| crystal | space group | theory | result |
|---|---|---|---|
| SbSe$_8$V$_4$ | #119 | r²SCAN | convex hull distance ΔE$_{hull}$ 39 meV per atom; E$_{coh}$ 3.99 eV atom⁻¹; DOS at E$_F$ 0.27 per eV per atom; Sommerfeld constant without mass enhancement 8.3 mJ/(mol K²); mass density 5.33 g/cc; ΔH$_f$ (incl. SOC) -0.801 eV atom⁻¹ |
| Sc3P2Se | P63/mmc | r²SCAN | convex hull distance ΔE$_{hull}$ 0.0 meV per atom; E$_{coh}$ 5.39 eV atom⁻¹; DOS at E$_F$ 0.25 per eV per atom; Sommerfeld constant without mass enhancement 3.60 mJ/(mol K²); mass density 3.94 g/cc |
| Al$_3$InNb$_{12}$ | #47 | r²SCAN | convex hull distance ΔE$_{hull}$ 34 meV per atom; E$_{coh}$ 5.83 eV atom⁻¹; DOS at E$_F$ 1.31 per eV per atom; Sommerfeld constant without mass enhancement 49.6 mJ/(mol K²); mass density 7.67 g/cc |
| SbTe5 | P2/m | r²SCAN+rVV10 | convex hull distance ΔE$_{hull}$ 67 meV per atom; E$_{coh}$ 2.54 eV atom⁻¹; DOS at E$_F$ 0.46 per eV per atom; Sommerfeld constant without mass enhancement 6.54 mJ/(mol K²); mass density 6.64 g/cc; ΔH$_f$ (incl. SOC) 0.015 eV atom⁻¹ |
| Ca6PS4 | Cmcm | r²SCAN | convex hull distance ΔE$_{hull}$ 53 meV per atom; E$_{coh}$ 4.56 eV atom⁻¹; DOS at E$_F$ 0.04 per eV per atom; Sommerfeld constant without mass enhancement 1.1 mJ/(mol K²); mass density 2.47 g/cc |
| Al$_3$Nb$_2$Ru | #194 | r²SCAN | convex hull distance ΔE$_{hull}$ 23 meV per atom; E$_{coh}$ 5.53 eV atom⁻¹; DOS at E$_F$ 0.64 per eV per atom; Sommerfeld constant without mass enhancement 9.00 mJ/(mol K²); mass density 6.59 g/cc |
| CaMg3Pd2 | P6/mmm | r²SCAN | convex hull distance ΔE$_{hull}$ 62 meV per atom; E$_{coh}$ 3.07 eV atom⁻¹; DOS at E$_F$ 0.35 per eV per atom; Sommerfeld constant without mass enhancement 4.92 mJ/(mol K²); mass density 4.33 g/cc |
| Au$_2$GaSrZn | #119 | r²SCAN | convex hull distance ΔE$_{hull}$ 8 meV per atom; E$_{coh}$ 3.18 eV atom⁻¹; DOS at E$_F$ 0.44 per eV per atom; Sommerfeld constant without mass enhancement 5.20 mJ/(mol K²); mass density 9.50 g/cc; ΔH$_f$ (incl. SOC) -0.608 eV atom⁻¹ |
| N$_2$SZnZr$_4$ | #187 | r²SCAN | convex hull distance ΔE$_{hull}$ 88 meV per atom; E$_{coh}$ 6.05 eV atom⁻¹; DOS at E$_F$ 0.30 per eV per atom; Sommerfeld constant without mass enhancement 5.76 mJ/(mol K²); mass density 6.54 g/cc |
| Ca8Mn3N8 | C2/m | r²SCAN | convex hull distance ΔE$_{hull}$ 39 meV per atom; E$_{coh}$ 4.39 eV atom⁻¹; DOS at E$_F$ 0.26 per eV per atom; Sommerfeld constant without mass enhancement 11.4 mJ/(mol K²); mass density 3.25 g/cc |
| La3Ir7Cu2 | R-3m | r²SCAN | convex hull distance ΔE$_{hull}$ 0.0 meV per atom; E$_{coh}$ 6.38 eV atom⁻¹; DOS at E$_F$ 0.60 per eV per atom; Sommerfeld constant without mass enhancement 16.9 mJ/(mol K²); mass density 14.61 g/cc; ΔH$_f$ (incl. SOC) -0.592 eV atom⁻¹ |
| NpPtGa5 | P4/mmm | r²SCAN | convex hull distance ΔE$_{hull}$ 0.0 meV per atom; E$_{coh}$ 4.03 eV atom⁻¹; DOS at E$_F$ 0.38 per eV per atom; Sommerfeld constant without mass enhancement 6.23 mJ/(mol K²); mass density 10.05 g/cc; ΔH$_f$ (incl. SOC) -0.553 eV atom⁻¹ |